First-principles data

Task: estimate the PBEsol+DMFT result for RuO2 (space group P42/mnm).
Answer: largest screened d-shell local moment in the paramagnetic phase 0.661 Bohr magnetons and instantaneous d-shell moment (maximum over sites) 1.665 Bohr magnetons

Task: estimate the PBEsol+DMFT result for MnRu2In3 (space group P4/mmm, no. 123).
Answer: largest screened d-shell local moment in the paramagnetic phase 3.266 Bohr magnetons and instantaneous d-shell moment (maximum over sites) 3.450 Bohr magnetons

Q: What does PBEsol+DMFT give for Cr3MnSe8 (space group R-3m, no. 166) ((0001) plane strained biaxially by -4.5%, remaining dimensions unchanged)?
A: The largest screened d-shell local moment in the paramagnetic phase is 2.844 Bohr magnetons and the instantaneous d-shell moment (maximum over sites) is 3.148 Bohr magnetons.

Task: estimate the PBEsol+DMFT result for Co3Sb (space group Pm-3m, no. 221).
Answer: largest screened d-shell local moment in the paramagnetic phase 0.437 Bohr magnetons, instantaneous d-shell moment (maximum over sites) 1.460 Bohr magnetons and QP mass enhancement 1.858

Q: What does PBEsol+DMFT give for ZrCo3Al2 (space group P4/mmm)?
A: The largest screened d-shell local moment in the paramagnetic phase is 0.184 Bohr magnetons, the instantaneous d-shell moment (maximum over sites) is 1.399 Bohr magnetons and the QP mass enhancement is 1.365.

Q: What does PBEsol+DMFT give for O1-NiO2 (space group P-3m1)?
A: The largest screened d-shell local moment in the paramagnetic phase is 0.000 Bohr magnetons and the instantaneous d-shell moment (maximum over sites) is 1.191 Bohr magnetons.

Task: estimate the PBEsol+DMFT result for ZnNi3 (space group I4/mmm, no. 139) (lattice fixed to that of NbNi3).
Answer: largest screened d-shell local moment in the paramagnetic phase 0.272 Bohr magnetons, instantaneous d-shell moment (maximum over sites) 1.001 Bohr magnetons and QP mass enhancement 2.172

Q: What does PBEsol+DMFT give for Ta2MnPd9 (space group P4/mmm)?
A: The largest screened d-shell local moment in the paramagnetic phase is 4.126 Bohr magnetons and the instantaneous d-shell moment (maximum over sites) is 4.189 Bohr magnetons.